First-principles data

We ran r2SCAN on Ba₂Ni₂Zn (Immm, no. 71) and found that its energy above hull is 99 meV/atom, its cohesive energy is 2.98 eV/atom, its states at Fermi level is 0.78 per eV per atom, its unenhanced Sommerfeld coefficient is 9.20 mJ/(mol K²) and its density is 5.95 g/cm³.

When CoPdPt₁₄ (Amm2, no. 38) is calculated with r2SCAN, the energy above hull is 48 meV/atom, the cohesive energy is 5.53 eV/atom, the states at Fermi level is 1.52 per eV per atom, the unenhanced Sommerfeld coefficient is 57.3 mJ/(mol K²), the density is 19.87 g/cm³ and the formation energy with spin-orbit coupling is -0.002 eV/atom.

When Cs4Ag3NpBr12 (Im-3m) is calculated with r2SCAN+U, the energy above hull is 19 meV/atom, the states at Fermi level is 0.18 per eV per atom, the unenhanced Sommerfeld coefficient is 8.6 mJ/(mol K²), the density is 4.89 g/cm³ and the states at Fermi level with spin-orbit coupling is 0.19 per eV per atom.

We ran r2SCAN+rVV10 on Zr₃SbSe₈ (R3̄m, no. 166) and found that its energy above hull is 51 meV/atom, its cohesive energy is 4.73 eV/atom, its states at Fermi level is 0.19 per eV per atom, its unenhanced Sommerfeld coefficient is 5.3 mJ/(mol K²), its density is 5.33 g/cm³ and its formation energy with spin-orbit coupling is -1.196 eV/atom.

We ran r2SCAN on AgIr₄S₈ (C2/m, no. 12) and found that its energy above hull is 0.0 meV/atom, its cohesive energy is 4.71 eV/atom, its states at Fermi level is 0.32 per eV per atom, its unenhanced Sommerfeld coefficient is 9.9 mJ/(mol K²), its density is 8.24 g/cm³ and its formation energy with spin-orbit coupling is -0.481 eV/atom.

We ran r2SCAN on amorphous Ni51Cu30P19 (remark: a learned potential made the glass) and found that its states at Fermi level is 0.50 per eV per atom and its bare Sommerfeld coefficient is 1.4 ×10⁻⁴ k_B/K per atom.

We ran r2SCAN on BaAg5 (P6/mmm) and found that its isochoric heat capacity (50 K) is 88.2 J/(mol K), its isochoric heat capacity (100 K) is 128.4 J/(mol K), its isochoric heat capacity (200 K) is 144.0 J/(mol K), its isochoric heat capacity (298 K) is 147.0 J/(mol K), its isochoric heat capacity (600 K) is 148.8 J/(mol K) and its isochoric heat capacity (1000 K) is 149.4 J/(mol K).

When Sr₃ScZr₂As₆ (C2/m, no. 12) is calculated with r2SCAN+rVV10, the energy above hull is 32 meV/atom, the cohesive energy is 4.75 eV/atom, the states at Fermi level is 0.23 per eV per atom, the unenhanced Sommerfeld coefficient is 6.6 mJ/(mol K²) and the density is 5.23 g/cm³.

We ran PBEsol+DMFT on NbFeIrNi (Pmmm, no. 47) (-3% biaxial strain in the (001) plane) and found that its electronic heat capacity coefficient γ is 16.548 mJ/(mol K²).

When BaIrInSn (R3m) is calculated with r2SCAN, the energy above hull is 90 meV/atom, the cohesive energy is 4.17 eV/atom, the states at Fermi level is 0.57 per eV per atom, the unenhanced Sommerfeld coefficient is 5.36 mJ/(mol K²), the density is 8.24 g/cm³ and the formation energy with spin-orbit coupling is -0.462 eV/atom.

We ran PBEsol+DMFT on the (110) surface plane of RhPt₄Al₅ (P4/m, no. 83) (4.8 Å film) and found that its electronic heat capacity coefficient γ is 10.57 mJ/(mol K²).

When LaY₄S₆ (Cmcm, no. 63) is calculated with r2SCAN, the energy above hull is 14 meV/atom, the cohesive energy is 5.85 eV/atom, the states at Fermi level is 0.31 per eV per atom, the unenhanced Sommerfeld coefficient is 8.0 mJ/(mol K²) and the density is 4.54 g/cm³.